Calculated properties

At the r2SCAN+U level, nickel(III) phosphate [Pna2_1] shows a formation energy of -1.7 eV per atom. According to GGA-PBEsol, Ag2ZnSnS4 [Aem2] has a formation energy of -0.4 eV per atom. At the r²SCAN level, Cu3OF5 [P1] shows a formation energy of -1.5 eV per atom. According to HSE, Ti4SiO [P2/m] has a formation energy of -1.0 eV per atom. At the r²SCAN level, Nb6C2N [P-3m1] shows a formation energy of -0.7 eV per atom. According to r2SCAN+rVV10, Fe4Te3Se [Cmm2] has a formation energy of -0.2 eV per atom. At the r²SCAN level, ZnGePSb [Cc] shows a formation energy of -0.1 eV per atom. At the r²SCAN level, TlRhIO6 [P312] shows a formation energy of -0.6 eV per atom. At the r²SCAN level, Ca2AgIrO6 [P1] shows a formation energy of -1.7 eV per atom. According to r²SCAN, TaMnCo2Sb2 [P-4m2] has a formation energy of -0.3 eV per atom. According to r2SCAN+rVV10, Ba3PtAs4 [Immm] has a formation energy of -1.1 eV per atom. According to r²SCAN, Sc8CP3S3 [R-3m] has a formation energy of -1.7 eV per atom. At the PET-MAD-S 1.6 (machine-learned potential) level, TiZrSn2P2 [P4mm] shows a formation energy of -0.5 eV per atom. At the r²SCAN level, Cs2Cu3TiF12 [P2_1/c] shows a formation energy of -2.7 eV per atom. According to r2SCAN+rVV10, ZnSnSbP [Cc] has a formation energy of -0.1 eV per atom. According to r²SCAN, InBi [Fm-3m] has a formation energy of 0.0 eV per atom.